tetragonal Zr₃Ge(100)/orthorhombic FeP₂(101) by r²SCAN+rVV10 with HSE06 band edges (remark: this method failed a lab check: a barrier's change between two metals on one substrate) => Schottky barrier height for electrons 0.58 eV, Schottky barrier height for holes 1.04 eV
Sb2 Sc1 Y1 (space group R-3m) by PET-OMAD-S (machine-learned potential) => G_VRH 37.49 GPa, Hill Young's modulus EH 94.43 GPa, C11 112.3 GPa, C12 35.57 GPa, C13 48.54 GPa, C33 98.50 GPa
Al3 Cr1 Mo1 Si1 (space group P2/c) by r2SCAN => modulus of elasticity in shear 80 GPa, elastic modulus 200 GPa
KLiB2Br8 (space group R-3) by r²SCAN+rVV10 => mean atomic volume 25.9 Å^3/atom
Cu1 Sc1 Zn1 Zr1 (space group P4mm) by WC (remark: doubtful: a missing or small moment may come from starting with too little spin, or none) => density of states N(E) averaged over approximately EF ± 0.2 eV 1.227 states/eV per atom, mean carrier speed at the Fermi energy 1.848 10⁵ m/s, highest spin moment of any atom 0.000 μB
hexagonal PtSb(10-10)/orthorhombic SrSnO₃(001) junction by r²SCAN+rVV10 => shortest nearest-neighbour distance across the interface 1.95 Å, interface dipole potential step ΔV 0.13 eV
Al4 Cu1 Rh3 (space group Pmmm) by PBEsol => mean atomic volume 13.1 Å^3/atom
Ag1 F1 Sr1 Te1 (space group P4/nmm), (100) facet, Ag1 F1 Sr1 Te1-terminated, with Ag1 F1 Sr1 Te1 beneath, from the bulk band edges by HSE06 => surface electron affinity 2.12 eV
Co1 Ga1 La1 Zn2 (space group P4/mmm) by r2SCAN => unscreened free-carrier plasma energy ħω_p 2.93 eV, smallest principal Drude plasma energy ħω_p 2.85 eV, lowest plasmon energy 13.15 eV, solar absorptance αs (opaque) 51 %, luminous transmittance of a 10 nm thick film 24 %, spectral extent of optical hyperbolicity 0.00 eV
K3LiP2O7 (space group C2221), (110) surface, ending in O over Li and O, from the bulk band edges by r2SCAN => surface electron affinity 0.27 eV
Cs3 La1 O9 U2 (space group P-3m1) by r²SCAN + spin-orbit coupling => spin-splitting energy ΔE (VB) 0.00 meV, linear-in-k valence-band spin-splitting parameter 0.00 eV Å, CB spin splitting 0.00 meV, spin-splitting parameter α of the conduction band 0.00 eV Å
a-BaO/InP by r²SCAN with hybrid band edges (remark: a learned potential made the glass; this method failed its lab check) => electron barrier height 1.563 eV, hole barrier height 0.804 eV
Au4 Ba1 Ga4 (space group I4/m) by r2SCAN => modulus of elasticity in shear 25 GPa, elastic modulus 68 GPa
LaSn3P4 (space group Pm-3m) by PET-OMAD-S (machine-learned potential) (remark: doubtful: the cell and its end members may not have kept one structure) => alloy formation enthalpy from the Fm-3m parent compounds SnP and LaP 96.73 meV per atom
PaCoSn (space group F-43m) by r2SCAN => modulus of elasticity in shear 57 GPa, elastic modulus 150 GPa
Ca1 Cu1 Rh1 Si2 (space group I-4m2) by r2SCAN => Vzz at the Cu nucleus 1.77 ×10²¹ V/m², η of the EFG at Cu 0.00, Cu NQCC (absolute value) 9.44 MHz, Cu NQR frequency ν_NQR (highest line) 4.72 MHz, Vzz at the Si nucleus -1.80 ×10²¹ V/m², η of the EFG at Si 0.45
SrAu2Se2 (space group I41/amd) by HSE06 => calculated smallest valence-to-conduction band separation at the same k-point 2.56 eV, calculated band gap including spin-orbit coupling 2.20 eV
Ga5 Hf3 (space group Pmmm) by HSE12 => density of states N(E) averaged over approximately EF ± 0.2 eV 0.342 states/eV per atom
La4Mg3Co2 (space group P2/m) by r2SCAN => Vzz at the Co nucleus 3.91 ×10²¹ V/m², η of the EFG at Co 0.11, Co NQCC (absolute value) 39.7 MHz, Co NQR frequency ν_NQR (highest line) 8.49 MHz
Ca4 Mg3 Zn2 (space group C2/m) by r2SCAN => DOS(EF) 0.66 per eV per atom
Al4 Ge2 Pd1 Y1 (space group R-3m) by r2SCAN => color coordinate L* 78, a* value -2, CIE b* 0.00, colour coordinate C* (CIELAB) 2
wurtzite BeSe, interstitial Li atom, in the growth that favours it most by r²SCAN with HSE06 band edges => E_form (EF at midgap) 1.52 eV
ordered Hf₀.₅Ti₀.₅S₂ (space group C2/m), p-type transport by HSE06 + spin-orbit coupling => maximum S²σ/τ at 300 K 15 ×10¹⁰ W/(m K² s), maximum S²σ/τ at 600 K 39 ×10¹⁰ W/(m K² s), maximum S²σ/τ at 900 K 69 ×10¹⁰ W/(m K² s)
Cu4 Te4 Ti1 (space group I-42m), at 600 K by r2SCAN => cubic anharmonic force as a percentage of the harmonic force at classical thermal displacements 30, four-phonon share of heat-carrying phonon scattering in per cent 17, percentage of κ_lat carried by phonon coherences 7
Cs2 O6 Pu1 Rb3 (space group C2/m) by r2SCAN => Nv at 300 K 2.9e+20 cm^-3, energy offset ΔE to the next same-spin valence band 0.00 eV, depth of the opposite-spin valence-band top below the VBM 0.03 eV
Ga5 Rh1 Ti1 (space group P4/mmm) by r2SCAN => elastic tensor component C11 194 GPa, elastic tensor component C12 56.4 GPa, elastic tensor component C13 96.2 GPa, elastic tensor component C33 195 GPa, elastic tensor component C44 47.6 GPa, elastic tensor component C66 27.3 GPa
Al1 Pd4 V1 (space group P4/mmm) by r2SCAN => Al NQCC (absolute value) 4.19 MHz, Al NQR frequency ν_NQR (highest line) 1.26 MHz
Ca1 Co1 O3 (space group C2/m) by r2SCAN => highest magnetic moment on any atom 0.79 μB, magnetisation μ0M 0.22 T, energy advantage of parallel spin alignment over the best alternative arrangement 4 meV per magnetic atom
Rh1 Sc6 Sn2 (space group P-62m) by r2SCAN => color coordinate L* 72, a* value -3, CIE b* 3, colour coordinate C* (CIELAB) 4
Sr2Si5N8 (space group Pmn21) by PBE0 => calculated VBM–CBM gap 5.22 eV [measured: optical gap 4.4 eV (approximate, reflection spectrum)]
As3 Cs1 Pd5 (space group Cmcm) by r2SCAN => magnetic moment 0.00 μB/atom
As2 Co1 La1 Ni1 (space group P4/nmm) by r2SCAN => Co NQCC (absolute value) 45.7 MHz, Co NQR frequency ν_NQR (highest line) 9.79 MHz, Vzz at the Ni nucleus -1.19 ×10²¹ V/m², η of the EFG at Ni 0.00, Ni NQCC (absolute value) 4.66 MHz, Ni NQR frequency ν_NQR (highest line) 2.33 MHz